Simulation summary

formula & symmetry & functional & result \\
\hline
Ca$_{5}$Ga$_{2}$ & Ibam, orthorhombic & r2SCAN meta-GGA & conventional cell volume (28 atoms) 843.6 Å³; volume per atom 30.13 Å³ \\
Ga$_{5}$AlN$_{6}$ & Cm, monoclinic & PET-MAD-S 1.6 (machine-learned potential) & unit cell volume 269.0 Å³; number of formula units Z 2 \\
MgHgSi$_{2}$P$_{4}$ & I$\bar{4}$, tetragonal & DFT-LDA & cell volume 328.0 Å³; number of formula units Z 2; volume per atom 20.50 Å³ \\
Lu3Sb5O12 & I-43m & DFT (PBEsol) & unit-cell volume (80 atoms) 1197 Å³ \\
Mg$_{5}$Ag$_{3}$ & Cmmm, orthorhombic & DFT (PBEsol) & unit cell volume 296.6 Å³; number of formula units Z 2 \\
FeTiAsSe$_{2}$ & P2$_{1}$/m, monoclinic & r2SCAN+rVV10 & unit cell volume 733.2 Å³; number of atoms in the cell 40; volume per atom 18.33 Å³ \\
Ca4H6BrCl & C2/m & SevenNet-0 (machine-learned potential) & unit-cell volume (Z = 2) 352.3 Å³ \\
TbIrSi$_{2}$ & Immm, orthorhombic & DFT (PBE) & cell volume V 572.0 Å³; number of atoms in the cell 32 \\
CoAuSi$_{2}$ & Pmn2$_{1}$, orthorhombic & r2SCAN meta-GGA & volume of the unit cell (Z = 2) 112.0 Å³; volume per atom 14.00 Å³ \\
Al$_{5}$NAs$_{4}$ & R3m, rhombohedral & r2SCAN meta-GGA & conventional cell volume (hexagonal axes, Z = 3) 606.3 Å³ \\
AcBC$_{2}$N$_{2}$ & P$\bar{1}$, triclinic & r2SCAN meta-GGA & unit cell volume (Z = 2) 184.3 Å³ \\
Pd$_{3}$Si & Pnma, orthorhombic & HSEsol & cell volume V 224.8 Å³; number of atoms in the cell 16 \\
B2 TaRu & - & MS2 & unit cell volume 31.07 Å³; number of formula units Z 1; volume per atom 15.53 Å³ \\
CsBS2 & I4/mcm & r2SCAN meta-GGA & conventional cell volume (16 atoms) 536.6 Å³ \\
In$_{2}$HfWO$_{8}$ & P2, monoclinic & r2SCANh & cell volume (Z = 1) 145.8 Å³ \\
MnCo$_{2}$Al$_{4}$ & P4/mmm, tetragonal & r2SCAN meta-GGA & unit cell volume (7 atoms) 93.73 Å³ \\